Computed values

RbBF4 [R3m] by DFT (r2SCAN) -> total moment μ_tot 0.00 μB per formula unit
tetragonal TiNiCo2 [No. 123] by SCAN (remark: doubtful: it relaxed to a cell whose proportions differ from the given one's by over 8%) -> total moment μ_tot 1.87 μB per formula unit
monoclinic Ce2SnBr8 [No. 12] by r²SCAN+rVV10 -> total moment μ_tot 0.00 μB per formula unit
monoclinic Ca2FeP2O8 [No. 12] by PBE+U -> total moment μ_tot 0.00 μB per formula unit
tetragonal LiSc2Zr3Ni4CuPb2Sn3 [No. 119] by r²SCAN+rVV10 -> total moment μ_tot 0.00 μB per formula unit
rhombohedral LiSnP [No. 166] by DFT (r2SCAN) -> total moment μ_tot 0.00 μB per formula unit
NbRh2B2 [Imm2] by DFT (r2SCAN) -> total moment μ_tot 0.00 μB per formula unit
rhombohedral BeHf4N5 [No. 160] by DFT (r2SCAN) -> total moment μ_tot 0.00 μB per formula unit
monoclinic Ca5EuAg3Si5 [No. 8] by PBE+U (remark: another spin order may be lower) -> total moment μ_tot 7.24 μB per formula unit
monoclinic W3Mo3S20 [No. 6] by vdW-DF-cx -> total moment μ_tot 0.00 μB per formula unit
cubic Au3Hg [No. 221] by DFT (r2SCAN) -> total moment μ_tot 0.00 μB per formula unit
cubic Nb4H5 [No. 215] by DFT (r2SCAN) -> total moment μ_tot 0.00 μB per formula unit
tetragonal GdAuAl3 [No. 107] by DFT (PBEsol) (remark: other calculations of this phase find no net moment) -> total moment μ_tot 7.00 μB per formula unit
rhombohedral IrNi3 [No. 166] by DFT (PBE) -> total moment μ_tot 2.28 μB per formula unit
Zr5Ag2H8 [I4/mmm] by DFT (PBEsol) -> total moment μ_tot 0.00 μB per formula unit
tetragonal CaFeF4 [No. 140] by r²SCAN+U -> total moment μ_tot 0.00 μB per formula unit
Ni3S2 [R32] by HSEsol -> total moment μ_tot 0.00 μB per formula unit
CsCl-type MnZn by HISS (remark: other calculations of this phase find no net moment) -> total moment μ_tot 4.23 μB per formula unit
orthorhombic Co5Si [No. 65] by DFT (r2SCAN) -> total moment μ_tot 8.49 μB per formula unit
rhombohedral RbCrSe2 [No. 160] by DFT (r2SCAN) -> total moment μ_tot 3.0 μB per formula unit
tetragonal Pt8Ge [No. 139] by DFT (r2SCAN) -> total moment μ_tot 0.00 μB per formula unit
trigonal Ba4Cr2TaS9 [No. 150] by DFT (r2SCAN) -> total moment μ_tot 5.00 μB per formula unit
RuP4 [C2221] by DFT (r2SCAN) -> total moment μ_tot 0.00 μB per formula unit
cubic Mn3Ni24Sn5 [No. 221] by DFT (r2SCAN) -> total moment μ_tot 20.21 μB per formula unit